Computed values

r2SCAN+SOC run on Fr₃Ag₃Sb₂ (No. 166) finished: cell volume V (hexagonal axes, Z = 3) = 942.2 Å³
DFT-LDA run on TiRh₂Al (No. 225) finished: cell volume V (16 atoms) = 216.7 Å³, volume per atom = 13.55 Å³